Simulation summary

According to DFT-r2SCAN, Hf2Zr2Zn3 (space group I4/mmm) has a unit cell volume (Z = 2) of 263.8 Å³ and a volume per atom of 18.84 Å³.

According to DFT-PBEsol, hexagonal close-packed lanthanum metal has a unit cell volume of 69.61 Å³ and a number of atoms in the cell of 2.

At the DFT-PBEsol level, trigonal NiPt7Sn8 (space group P-3m1) shows a unit cell volume (Z = 1) of 314.6 Å³ and a volume per atom of 19.66 Å³.

At the WC level, rhombohedral BaGa2HfO6 (space group R-3) shows a unit cell volume (hexagonal axes) of 452.0 Å³, a number of formula units Z of 3 and a volume per atom of 15.07 Å³.

At the DFT-r2SCAN level, cubic NaBaTbWO6 (space group F-43m) shows a unit cell volume of 577.6 Å³ and a number of formula units Z of 4.

At the DFT-r2SCAN level, Ta4WC4 (space group I4/m) shows a unit cell volume of 214.0 Å³ and a number of atoms in the cell of 18.

According to PET-OMat-S (machine-learned potential), orthorhombic TaRh2 (space group Immm) has a unit cell volume of 92.29 Å³ and a number of formula units Z of 2.

According to DFT-PBE, trigonal LiBF4 (lithium borofluoride) (space group P3121) has a unit cell volume of 248.6 Å³, a number of formula units Z of 3 and a volume per atom of 13.81 Å³.

According to DFT-PBEsol, wurtzite lithium fluoride has a unit cell volume of 39.96 Å³ and a number of formula units Z of 2.

At the PET-OMat-S (machine-learned potential) level, tetragonal Ni9Ga3C (space group P4/mmm) shows a unit cell volume of 145.6 Å³, a number of atoms in the cell of 13 and a volume per atom of 11.20 Å³.

According to DFT-r2SCAN, L12-ordered CoNi3 has a unit cell volume of 42.20 Å³ and a number of formula units Z of 1.

At the OFR2 level, MgTi2Sn (space group P4/mmm) shows a unit cell volume (Z = 1) of 73.14 Å³.

According to r2SCAN+rVV10, monoclinic Nd(NO3)(SO4)·3H2O (space group P21/m) has a unit cell volume (Z = 2) of 376.6 Å³ and a volume per atom of 9.910 Å³.

According to Stillinger-Weber (force field), rhombohedral ordered Hg0.8Zn0.2Se0.2Te0.8 (space group R3m) has a unit cell volume (hexagonal axes) of 941.9 Å³ and a number of atoms in the cell of 30.

According to SevenNet-l3i5 (machine-learned potential), cubic Hf4Co7Ge6 (space group Im-3m) has a unit cell volume (Z = 2) of 484.3 Å³.

According to revPBE, tetragonal BaCuSF (barium copper sulfide fluoride) (space group P4/nmm) has a unit cell volume of 160.1 Å³ and a number of atoms in the cell of 8.

At the rev-vdW-DF2 level, orthorhombic YAlC (space group Cmcm) shows a unit cell volume (Z = 4) of 194.5 Å³ and a volume per atom of 16.21 Å³.

At the HSE06+D3 level, tetragonal AgAlGe2P4 (space group I-4) shows a unit cell volume of 318.7 Å³ and a number of formula units Z of 2.

According to PBE+U, rhombohedral NiMn4Fe3O8 (space group R-3) has a unit cell volume (hexagonal axes, 48 atoms) of 523.2 Å³ and a volume per atom of 10.90 Å³.

According to DFT-PBE, ZnCr2O4 (space group Fd-3m) has a unit cell volume (56 atoms) of 589.7 Å³ and a volume per atom of 10.53 Å³.

At the PET-OMat-S (machine-learned potential) level, wurtzite ZnO (space group P63mc) shows a unit cell volume of 49.64 Å³, a number of formula units Z of 2 and a volume per atom of 12.41 Å³.

At the DFT-r2SCAN level, MnFeN (space group Pmn21) shows a unit cell volume of 62.82 Å³ and a number of atoms in the cell of 6.

At the MACE-MPA-0+D3(BJ) (machine-learned potential) level, trigonal ordered Mg0.5Cd0.5S (space group P3m1) shows a unit cell volume (4 atoms) of 95.01 Å³.

At the rVV10 level, monoclinic WMoS3Se (space group C2/m) shows a unit cell volume of 463.6 Å³ and a number of formula units Z of 4.

At the DFT-PBEsol level, KScCo2O6 (space group P4/mmm) shows a unit cell volume of 100.8 Å³ and a number of formula units Z of 1.

According to DFT-PBEsol, γ-TiCu has a unit cell volume of 55.31 Å³ and a number of formula units Z of 2.

At the HSE12s level, tetragonal ScAg2Ga2 (space group I4/mmm) shows a unit cell volume (Z = 2) of 188.3 Å³.

At the rev-vdW-DF2 level, δ-MoN (space group P63mc) shows a unit cell volume of 160.4 Å³ and a number of atoms in the cell of 16.

At the DFT (LDA) level, hexagonal ordered Hf0.5Zr0.5N (space group P-6m2) shows a unit cell volume (4 atoms) of 45.45 Å³.

At the r2SCAN+D3(BJ) level, monoclinic TaVPt2 (space group C2/m) shows a unit cell volume (16 atoms) of 239.2 Å³.

At the DFT-PBE level, tetragonal LaY2BiSe4 (space group P4/mmm) shows a unit cell volume (8 atoms) of 214.9 Å³ and a volume per atom of 26.87 Å³.

According to BLYP, monoclinic ordered Ba0.25Sr0.75AgSb (space group C2/m) has a unit cell volume of 771.2 Å³ and a number of atoms in the cell of 24.